## Hf4Nb2ZnB10 in R-3m
r2SCAN meta-GGA results
magnetic moment per formula unit: 0.00 μB

## Ba6Mg19In4 in C2/m, no. 12
r2SCAN meta-GGA results
magnetic moment per formula unit: 0.91 μB

## TiFeSi in Pnma, no. 62
r2SCAN meta-GGA results
magnetic moment per formula unit: 0.00 μB

## DyNi2As2 in I4/mmm, no. 139
DFT (PBEsol) results
remark: 4f moments left out
magnetic moment per formula unit: 0.00 μB